[r²SCAN] orthorhombic CuMn2Sn2 in Pmma, #51: ⟨V_Bader⟩(Mn) = 13.0 Å3, ⟨V_Bader⟩(Cu) = 15.4 Å3, ⟨V_Bader⟩(Sn) = 23.6 Å3
[r²SCAN + spin-orbit coupling] rhombohedral zinc carbodiimide in R-3m, #166, electrons: thermopower at 900 K for a doping level of 1e+18 cm⁻³ = -684 μV/K, thermopower at 900 K for a doping level of 1e+19 cm⁻³ = -486 μV/K, thermopower at 900 K for a doping level of 1e+20 cm⁻³ = -291 μV/K, thermopower at 900 K for a doping level of 1e+21 cm⁻³ = -119 μV/K